Computed values

Calculations on Cmc21 K2S3(110) on Fdd2 Au2O3(100) with r2SCAN+rVV10 yield an interfacial work of separation of 1.15 J m-2, a shortest interatomic distance across the interface of 2.29 angstrom and an interface dipole potential step ΔV of -2.77 eV.

With r2SCAN+rVV10, we obtain for I-42d ZnSnP2(101) on I-42d CuAlSe2(101), fit 2 an interfacial work of separation of 1.10 J m-2 and a shortest interatomic distance across the interface of 2.18 angstrom.